Computed values

## Bi(0001) on MgCO3(10−14) (calcite structure)
r²SCAN+rVV10 with HSE06 band edges results
n-SBH: 2.84 eV

## Cs₂NaAsCl₆ in #225
r²SCAN+rVV10 results
mean Cs Bader volume: 36.8 Å3
mean Na Bader volume: 8.7 Å3
mean As Bader volume: 13.6 Å3
mean Cl Bader volume: 31.2 Å3

## Zr2FeIr9 in P4/mmm
r2SCAN results
formation energy per atom: -0.55 eV atom⁻¹

## Au₂CuIn in #119
r2SCAN results
per-atom electron population of the occupied Au(5d) states: 9.7
barycentre of the filled part of the Au 5d band referenced to the Fermi energy: -5.01 eV
per-atom electron population of the occupied Cu(3d) states: 9.8
barycentre of the filled part of the Cu 3d band referenced to the Fermi energy: -2.66 eV
per-atom electron population of the occupied In(5s) states: 1.3
barycentre of the filled part of the In 5s band referenced to the Fermi energy: -6.34 eV